DFT results

monoclinic Fr2ZrW3O12 (C2), promethium substituting for zirconium (PmZr) by HSE06 (remark: 4f levels left out) -> transition level above valence band (+2/+1) 1.28 eV, transition level below conduction band (+2/+1) 3.10 eV, transition level above valence band (+1/-1) 1.32 eV, transition level below conduction band (+1/-1) 3.07 eV
tetragonal RuIn3 (P42/mnm), hydrogen interstitial defect (H_i) by HSE06 -> transition level above valence band (+1/0) 0.56 eV, transition level below conduction band (+1/0) 0.00 eV
orthorhombic Ca3In2As4 (Pnnm), calcium-on-indium antisite defect (CaIn) by r2SCAN+rVV10 with HSE06 band edges -> transition level above valence band (0/-1) 0.01 eV, transition level below conduction band (0/-1) 0.86 eV
rhombohedral ordered LiTa0.125Nb0.875O3 (R3), niobium vacancy (VNb), 9b (0.17, 0.83, 0.11) by r2SCAN with HSE06 band edges (remark: further charges may be stable) -> transition level above valence band (+2/0) 1.42 eV, transition level below conduction band (+2/0) 3.62 eV, transition level above valence band (0/-5) 2.44 eV, transition level below conduction band (0/-5) 2.60 eV
α-Al2O3, chlorine–vacancy complex (ClO–VAl) by HSE06 (remark: Cl_O–v_Al(+3) can rearrange into a lower defect; Cl_O–v_Al(+2) can rearrange into a lower defect; Cl_O–v_Al can rearrange into a lower defect) -> transition level above valence band (+3/+2) 0.44 eV, transition level below conduction band (+3/+2) 7.66 eV
HgCd3S4 (P-43m), In on Cd's site by DD-RSH-CAM -> transition level above valence band (+1/0) 2.10 eV, transition level below conduction band (+1/0) 0.01 eV
triclinic Y3CuO6 (P-1), vanadium substituting for copper by HSE06 (remark: further charges may be stable) -> transition level above valence band (+2/+1) 0.74 eV, transition level below conduction band (+2/+1) 1.52 eV, transition level above valence band (+1/0) 1.60 eV, transition level below conduction band (+1/0) 0.65 eV
ordered Hf0.5Zr0.5O2 (Cmmm), indium substituting for zirconium (InZr) by HSE06 (remark: further charges may be stable) -> transition level above valence band (+1/0) 0.20 eV, transition level below conduction band (+1/0) 5.11 eV, transition level above valence band (0/-1) 0.37 eV, transition level below conduction band (0/-1) 4.94 eV
monoclinic Mg3Te2Se (Cc), selenium interstitial (Se_i) by HSE06 -> transition level above valence band (+2/+1) 0.10 eV, transition level below conduction band (+2/+1) 3.10 eV, transition level above valence band (+1/0) 0.50 eV, transition level below conduction band (+1/0) 2.70 eV, transition level above valence band (0/-2) 2.40 eV, transition level below conduction band (0/-2) 0.81 eV
monoclinic NaVO2F2 (P21), oxygen vacancy (Vac_O), site 2a: 0.22 0.04 0.56 by r2SCAN with HSE06 band edges (remark: further charges may be stable) -> transition level above valence band (+2/+1) 2.44 eV, transition level below conduction band (+2/+1) 1.42 eV
KAgO (I4/mmm), N on O's site by r2SCAN with HSE06 band edges -> transition level above valence band (0/-1) 2.42 eV, transition level below conduction band (0/-1) 0.52 eV
monoclinic SiSeS (P21/c), hydrogen interstitial defect (H_i) by r2SCAN+rVV10 with HSE06 band edges -> transition level above valence band (+1/-1) 1.95 eV, transition level below conduction band (+1/-1) 1.75 eV
cubic RuSe2 (Pa-3), bromine substituting for selenium (BrSe) by r2SCAN with HSE06 band edges -> transition level above valence band (+1/0) 1.25 eV, transition level below conduction band (+1/0) 0.01 eV
Cu2GaBS4 (I-4), Cu vacancy, site 2c at 0 0.5 0.25 by HSE06 -> transition level above valence band (0/-1) 0.17 eV, transition level below conduction band (0/-1) 2.91 eV
monoclinic MgSiAsP (Cc), magnesium vacancy (VMg) by DD-RSH-CAM (remark: further charges may be stable) -> transition level above valence band (+2/0) 0.32 eV, transition level below conduction band (+2/0) 1.69 eV, transition level above valence band (0/-1) 0.57 eV, transition level below conduction band (0/-1) 1.44 eV, transition level above valence band (-1/-2) 1.06 eV, transition level below conduction band (-1/-2) 0.95 eV
rhombohedral ZrS2 (R-3m), nitrogen substituting for sulfur (NS), Wyckoff 6c, x = 0, y = 0, z = 0.21 by HSE06 (remark: further charges may be stable) -> transition level above valence band (+1/-1) 0.12 eV, transition level below conduction band (+1/-1) 1.52 eV
amorphous Al42.86O42.86N14.29, carbon substituting for nitrogen (CN), mean across sites by HSE06 (remark: this method failed its lab check in oxides; a learned potential made the glass) -> transition level above valence band (+2/0) 1.49 eV, transition level below conduction band (+2/0) 3.08 eV, transition level above valence band (+1/-1) 1.97 eV, transition level below conduction band (+1/-1) 2.60 eV
roquesite (CuInS2), hydrogen interstitial defect (H_i) by HSE06 -> transition level above valence band (+1/0) 1.18 eV, transition level below conduction band (+1/0) 0.01 eV
amorphous MgAl2O4, C on O's site, mean over sites by r2SCAN (remark: the same calculation in HSE06 failed its lab check; a learned potential made the glass) -> transition level above valence band (+2/+1) 1.62 eV, transition level above valence band (+1/0) 2.09 eV, transition level above valence band (0/-1) 2.26 eV, transition level above valence band (-1/-2) 3.21 eV, transition level above valence band (+2/0) 1.86 eV, transition level above valence band (+1/-1) 2.18 eV
BaPbF6 (R-3), interstitial F by r2SCAN with HSE06 band edges -> transition level above valence band (+1/0) 1.67 eV, transition level below conduction band (+1/0) 3.70 eV, transition level above valence band (0/-1) 2.55 eV, transition level below conduction band (0/-1) 2.82 eV
tetragonal PtS (P42/mmc), copper interstitial defect (Cu_i) by r2SCAN with HSE06 band edges -> transition level above valence band (+1/0) 1.63 eV, transition level below conduction band (+1/0) 0.02 eV
alpha-Ge, sulfur–tin complex (SGe–SnGe) by HSE06 -> transition level above valence band (+2/+1) 0.33 eV, transition level below conduction band (+2/+1) 0.42 eV, transition level above valence band (+1/0) 0.48 eV, transition level below conduction band (+1/0) 0.27 eV
orthorhombic BaYCuTe2Se (Cmcm), copper vacancy (VCu) by r2SCAN+rVV10 with HSE06 band edges -> transition level above valence band (0/-1) 0.03 eV, transition level below conduction band (0/-1) 1.24 eV
monoclinic B4C (Cm), arsenic substituting for carbon (AsC), site 2a: 0.2 0 0.99 by DD-RSH-CAM -> transition level above valence band (+1/-1) 3.30 eV, transition level below conduction band (+1/-1) 0.72 eV
c-Si, substitutional gadolinium (GdSi) by r2SCAN with HSE06 band edges (remark: 4f levels left out) -> transition level above valence band (0/-1) 0.81 eV, transition level below conduction band (0/-1) 0.33 eV
monoclinic C12H6Li2O4 (P21/c), chlorine substituting for oxygen (ClO), Wyckoff position 4e at (0.08, 0.04, 0.69) by r2SCAN+rVV10 with HSE06 band edges (remark: further charges may be stable) -> transition level above valence band (+1/0) 1.77 eV, transition level below conduction band (+1/0) 1.49 eV
monoclinic SrMgB2O5 (P21/c), lithium substituting for strontium (LiSr) by HSE06 (remark: further charges may be stable) -> transition level above valence band (0/-1) 0.90 eV, transition level below conduction band (0/-1) 5.72 eV
Ba2ZnN2 (I4/mmm), interstitial N by r2SCAN with HSE06 band edges -> transition level above valence band (+1/0) 0.48 eV, transition level below conduction band (+1/0) 0.80 eV, transition level above valence band (0/-1) 0.78 eV, transition level below conduction band (0/-1) 0.50 eV
HgBeS2 (I-42d), Be vacancy by HSE06 -> transition level above valence band (+4/+2) 0.20 eV, transition level below conduction band (+4/+2) 2.29 eV, transition level above valence band (+2/0) 0.85 eV, transition level below conduction band (+2/0) 1.64 eV, transition level above valence band (0/-2) 1.01 eV, transition level below conduction band (0/-2) 1.48 eV
monoclinic C6H4CsNO3 (P21/c), hydrogen vacancy (VH), Wyckoff position 4e at (0.43, 0.12, 0.7) by r2SCAN+rVV10 with HSE06 band edges -> transition level above valence band (+1/0) 0.98 eV, transition level below conduction band (+1/0) 2.80 eV, transition level above valence band (0/-1) 2.88 eV, transition level below conduction band (0/-1) 0.89 eV
wurtzite AlN (P63mc), O on N's site next to Ti on Al's site by PBE0 (remark: at or just beyond a band edge in HSE06) -> transition level above valence band (-1/-2) 5.99 eV, transition level below conduction band (-1/-2) 0.33 eV
monoclinic HfO2 (P21/c), C on O's site by PBE0 -> transition level above valence band (+4/+3) 3.00 eV, transition level above valence band (+3/+1) 3.25 eV, transition level above valence band (+1/-2) 3.36 eV